At the evGW0 from r2SCAN level, As2Rb2Si (Ibam, orthorhombic) shows an Eg^dir (evGW₀) of 2.62 eV.
At the evGW0 from r2SCAN level, Mg2N2Zn (P63/mmc, hexagonal) shows an Eg^dir (evGW₀) of 1.80 eV.
At the evGW0 from r2SCAN level, CaAg2O4 (I41/a) shows an Eg^dir (evGW₀) of 2.72 eV.
At the evGW0 from r2SCAN level, CSY2 (P63/mmc, hexagonal) shows an Eg^dir (evGW₀) of 1.03 eV.